DFT results

[HSE06+D3] silver zinc aluminum telluride (AgZn2AlTe4) (I-42m, tetragonal): unit-cell volume (16 atoms) = 453.9 Å³
[PET-OMAD-S+D3(BJ) (machine-learned potential)] Al2InSb3 (Cmc21): unit-cell volume (Z = 4) = 713.1 Å³
[r2SCAN] aluminum rhodium zirconium oxide (AlRhZrO5) (P2_1/c, monoclinic): unit-cell volume (64 atoms) = 657.3 Å³
[r2SCAN] cesium gadolinium sulfide (CsGdS2) (R-3m, rhombohedral): unit-cell volume (hexagonal axes) = 358.3 Å³, number of formula units Z = 3
[MS-B86bl] ZnHg2SSe2 (P3m1): unit-cell volume (Z = 1) = 127.7 Å³
[PBE] Cd4Hg4Te3SSe4 (R3m, rhombohedral): unit-cell volume (hexagonal axes) = 1560 Å³, number of atoms in the cell = 48
[r2SCAN] Pb4SnSe2Te3 (Cm, monoclinic): unit-cell volume (20 atoms) = 649.2 Å³
[PBE] θ-CuAl2 (I4/mcm, tetragonal): unit-cell volume = 178.9 Å³, number of atoms in the cell = 12